First-principles data

CoV3O8 (P1) was studied in r2SCAN+U, where its Vzz(Co) equals -8.17 ×10²¹ V/m², its (Vxx − Vyy)/Vzz at the Co site equals 0.09, its unsigned quadrupole coupling constant (QCC) of Co equals 82.9 MHz and its frequency of the uppermost Co NQR line equals 17.8 MHz. Within r2SCAN+rVV10, K6Tl2Sb3 (C2/c) is found to have a me* (7° from [100]) of 1.0 mₑ, an electron effective mass at 7° from c* of 1.7 mₑ and a b-axis electron effective mass of 5.4 mₑ. Within r2SCAN, LaB5O9 (P21/c) (at 600 K) is found to have a force from third-order IFCs as % of that from second-order IFCs at classical thermal displacements of 16, a four-phonon scattering as a percentage of all scattering of heat-carrying phonons of 12 and a percentage of lattice thermal conductivity from wave-like tunnelling of 31. Within r2SCAN with the coupling to phonons, Nb8Fe (Fmmm) is found to have a Sommerfeld coefficient γ (r2SCAN, SOC-corrected where applicable) of 35.77 mJ/(mol K²).